First-principles data

Calculations on monoclinic ordered BaAs0.5P0.5 (#8) (calculated at 600 K) with r²SCAN+rVV10 yield a frequency at 50% cumulative lattice thermal conductivity for 100 nm grains of 47 cm-1 and a frequency at 90% cumulative lattice thermal conductivity for 100 nm grains of 103 cm-1.
Calculations on monoclinic TlBa4Bi3O12 (thallium barium bismuth oxide) (#12) with r2SCAN yield a Tl 6s PDOS per atom integrated over occupied states of 0.8, an occupied Tl 6s band center relative to the Fermi level of -6.25 eV, a Tl 6p PDOS per atom integrated over occupied states of 0.7, an occupied Tl 6p band center relative to the Fermi level of -4.04 eV, a Ba 5p PDOS per atom integrated over occupied states of 5.9 and an occupied Ba 5p band center relative to the Fermi level of -11.90 eV.
With r²SCAN+rVV10 with HSE06 band edges, we obtain for I-42d AgInTe2(110) on I-42d AgGaTe2(110) (remark: not checked against measurements) a hole barrier from AgInTe2 into AgGaTe2 of 0.00 eV and an electron barrier from AgGaTe2 into AgInTe2 of -0.26 eV.
Calculations on pyrochlore Lu2Ti2O7 (#227) with r2SCAN yield a density ρ of 7.41 g/cm^3, an energy above the convex hull of competing phases of 19 meV per atom and a cohesive energy (E_coh) of 7.04 eV atom⁻¹. As measured, it has a density of 7290 kg/m³.
Calculations on hexagonal intermetallic SmZnTl (#194) with r2SCAN yield an unscreened free-electron (Drude) plasma energy of 3.34 eV, a smallest eigenvalue of the unscreened plasma frequency tensor of 2.17 eV, an energy of the lowest-lying plasmon of 11.77 eV, a Q_LSP (−ε′/ε″) at 633 nm of 0.05, a percentage of solar radiation absorbed by an opaque slab of 45 % and a T_lum (film thickness 10 nm) of 31 %.
With r²SCAN+U+rVV10, we obtain for triclinic MoSe6ICl6 (#2) a hole effective mass at 16° from [10−1] of 0.96 m_0, a hole effective mass at 13° from [101] of 2.8 m_0 and an effective hole mass along a direction 17 degrees from the crystallographic b axis of 5.5 m_0.
With r²SCAN+rVV10, we obtain for orthorhombic SrTe3S6 (#36) a ΔE_hull of 79 meV per atom, a cohesive energy (E_coh) of 3.23 eV atom⁻¹, a density ρ of 4.21 g/cm^3 and a formation enthalpy with spin-orbit coupling of -0.432 eV atom⁻¹.
Calculations on R-3m PtCoO2(11-20) grown on Fm-3m ZrN(100) with r²SCAN+rVV10 yield a separation work of 2.83 J m-2, a shortest interfacial contact distance of 2.07 Å and a CPD of 2.61 eV.
Calculations on a-Al–Y–O (31.6 at.% Al, 8.4 at.% Y and 60 at.% O) with r²SCAN+rVV10 (remark: a learned potential made the glass) yield a density ρ of 3.635 g/cm^3, a Young modulus of 133.034 GPa, an average coordination number of the cations of 4.908, a mean bond distance of 1.951 Å and a formation energy per atom (E_form) of -3.359 eV atom⁻¹.
With PBEsol, we obtain for tetragonal ordered MgSn0.5Si0.5N2 (#82) an elastic stiffness c13 of 131.2 GPa, an elastic stiffness c33 of 185.5 GPa, an elastic stiffness c44 of 124.2 GPa, a Poisson's ratio (Voigt–Reuss–Hill average) of 0.284, a polycrystalline P-wave velocity of 7.712 km s⁻¹ and a polycrystalline transverse sound velocity of 4.233 km s⁻¹.
With r2SCAN, we obtain for ZrFe2SiC (Cmcm) an average QTAIM atomic volume of Zr of 12.7 Å^3, an average QTAIM atomic volume of Fe of 11.5 Å^3, an average QTAIM atomic volume of Si of 14.7 Å^3 and an average QTAIM atomic volume of C of 12.2 Å^3.
Calculations on HfCoAs2 (P4/nmm) with r2SCAN yield a width of the hyperbolic region of 0.00 eV and an average interband ε₂ between 800 and 2500 nm of 43.
With r²SCAN+U+rVV10, we obtain for orthorhombic Rb2MnFeCl6 (rubidium manganese iron chloride) (#71) a saturation magnetization of 0.047 T.
Calculations on Ba2P (I41/amd) with r2SCAN yield a ΔEf of -0.98 eV atom⁻¹.
With r2SCAN, we obtain for K2GeF6 (P-3m1) (at 300 K) a lattice heat conductivity of 1.2 W/(m·K), a κL (isotopically pure) of 1.2 W/(m·K), a lattice thermal conductivity κL for 100 nm grains of 1.1 W/(m·K), a phononic thermal diffusivity of 0.48 mm²/s, a constant-volume heat capacity of 2.49 MJ/(m³ K) and a Cv-weighted anharmonic phonon linewidth as % of frequency of 5.7.
With r²SCAN+rVV10 shifted to the HSE06 gap, we obtain for rhombohedral CsAtCl6 (#166) a no(589 nm) of 2.22 and an index of refraction along c at a wavelength of 589 nm of 2.31.